When GaSH in P1 is calculated with PET-OMat-S+D3(BJ) (machine-learned potential), the unit cell volume is 110.4 Å³, the number of atoms in the cell is 6 and the volume per atom is 18.41 Å³.

When Al₇Co₂Fe₂ in C2/m, #12 is calculated with MACE-MPA-0 (machine-learned potential), the unit cell volume (Z = 2) is 289.5 Å³.

When B₆PN₅ in P31m, #157 is calculated with DFT-PBE, the unit cell volume is 83.25 Å³ and the number of formula units Z is 1.

When Mo₃Nb₂Ta in Cmmm, #65 is calculated with PET-OMat-S (machine-learned potential), the unit cell volume is 202.9 Å³, the number of atoms in the cell is 12 and the volume per atom is 16.90 Å³.

When RuBiO₃ in R3c, #161 is calculated with CHGNet 0.3.0 (machine-learned potential) (remark: doubtful: it relaxed to a cell whose proportions differ from the given one's by over 8%), the unit cell volume (hexagonal axes) is 384.5 Å³, the number of atoms in the cell is 30 and the volume per atom is 12.82 Å³.

When Sn₄AlZn₃Sr₂ in P4̄m2, #115 is calculated with DFT-r2SCAN, the unit cell volume is 247.7 Å³ and the number of atoms in the cell is 10.

We ran DFT-r2SCAN on PdRbH in Cmcm, #63 and found that its unit cell volume is 291.1 Å³ and its number of atoms in the cell is 12.

When InCa₃ in Fm3̄m, #225 is calculated with revTPSS, the unit cell volume (16 atoms) is 513.4 Å³.

We ran DFT-r2SCAN on SrMnP2 in P21/m and found that its unit cell volume is 169.1 Å³ and its number of atoms in the cell is 8.

We ran DFT-PBEsol on tetragonal Ni₂BaAs₂ in I4/mmm, #139 and found that its unit cell volume is 193.1 Å³, its number of atoms in the cell is 10 and its volume per atom is 19.31 Å³.

When FeNaRb₂Br₆ in Fm3̄m, #225 is calculated with PET-OMat-S (machine-learned potential) (remark: not the ground state), the unit cell volume is 1325 Å³ and the number of atoms in the cell is 40.

We ran SevenNet-0 (machine-learned potential) on rock salt strontium selenide in Fm3̄m, #225 and found that its unit cell volume is 250.3 Å³ and its number of atoms in the cell is 8.